First-principles data

Crystal & Space group & Theory & Result \\
\hline
Ba2GaSe4 & P21/c & BEEF-vdW & cell volume V (56 atoms) 1810 Å³; volume per atom 32.32 Å³ \\
TiVO3 & P1 & r2SCAN+U & unit cell volume (Z = 4) 208.6 Å³ \\
Pt3Pb2Se2 & Cmcm & r2SCAN+rVV10 & cell volume (28 atoms) 630.6 Å³ \\
Ag2Cu4Pd3Sn3 & P3m1 & DFT (PBEsol) & unit-cell volume 186.4 Å³; number of atoms in the cell 12 \\
SbAs5P6 & P31m & r2SCAN+D4 & unit cell volume 288.7 Å³; number of atoms in the cell 12 \\
HfScAl & P63/mmc & DFT (PBEsol) & volume of the unit cell 119.1 Å³; number of formula units Z 2; volume per atom 19.85 Å³ \\
Sc5HfCu4 & P4/mmm & r2SCAN+rVV10 & unit cell volume 180.0 Å³; number of atoms in the cell 10 \\
rock-salt CsF & - & PET-MAD (a learned potential that was trained on r2SCAN), at its own relaxed structure and not DFT's & unit cell volume 217.9 Å³; number of formula units Z 4 \\